First-principles data

VTl₃S₄ (I-43m, No. 217) was studied in GGA-PBE, where its unit cell volume equals 452.6 Å³ and its number of atoms in the cell equals 16.
Within PBE+D3(BJ), Ag₂LiSbI₆ (P4/m, No. 83) is found to have a cell volume V (Z = 1) of 347.6 Å³ and a volume per atom of 34.76 Å³.
Within GGA-PBEsol, FeBiO₃ (R3c, No. 161) (remark: not the ground state) is found to have a unit cell volume (hexagonal axes) of 345.4 Å³, a number of formula units Z of 6 and a volume per atom of 11.51 Å³.
Rb2SiSb2 (Ibam) was studied in r²SCAN+rVV10, where its conventional cell volume (20 atoms) equals 770.8 Å³.
Within PBE+U, Fe₂HgAs₄O₁₄ (P-1, No. 2) is found to have a unit cell volume (Z = 1) of 299.0 Å³.
Au₃AgPd₄ (P2/m, No. 10) was studied in r²SCAN, where its conventional cell volume (Z = 1) equals 129.1 Å³ and its volume per atom equals 16.14 Å³.
Within MACE-MPA-0 (machine-learned potential), CeSn3O8 (Pm-3m) is found to have a unit-cell volume of 142.8 Å³ and a number of formula units Z of 1.
Be2GeSiAs4 (Pc) was studied in r²SCAN+rVV10, where its volume of the unit cell equals 613.4 Å³, its number of formula units Z equals 4 and its volume per atom equals 19.17 Å³.
BeScSiAs (P4/nmm, No. 129) was studied in r²SCAN, where its unit cell volume equals 125.4 Å³, its number of formula units Z equals 2 and its volume per atom equals 15.68 Å³.
Cu₅Rh (Cmmm, No. 65) was studied in r²SCAN, where its volume of the conventional unit cell (Z = 2) equals 142.8 Å³.
Within HSE, AgK₂Rb₃Sb₂ (R-3m, No. 166) is found to have a unit cell volume (hexagonal axes, Z = 3) of 959.9 Å³ and a volume per atom of 40.00 Å³.
Within r²SCAN, Ge3SnPb4 (Cm) is found to have a cell volume V of 533.8 Å³, a number of formula units Z of 2 and a volume per atom of 33.36 Å³.
Within r²SCAN+rVV10, CrMn₂SbS₆ (I2₁2₁2₁, No. 24) is found to have a conventional cell volume (80 atoms) of 1634 Å³.
GaAlPSb (Cm) was studied in PET-OMAD-S (machine-learned potential), where its cell volume (16 atoms) equals 386.8 Å³.
Within PBE+U, NbCr₃O₇ (P-1, No. 2) is found to have a cell volume V of 250.4 Å³ and a number of atoms in the cell of 22.
ZnAu₂Mg₃Y₃ (P-62m, No. 189) was studied in r²SCAN, where its cell volume V equals 203.4 Å³ and its number of atoms in the cell equals 9.